nickel silicide (Ni₃Si) (space group No. 221); LDA; cell volume 40.48 Å³; number of formula units Z 1
V₂GeN (space group No. 194); r²SCAN+SOC; unit cell volume (8 atoms) 92.57 Å³; volume per atom 11.57 Å³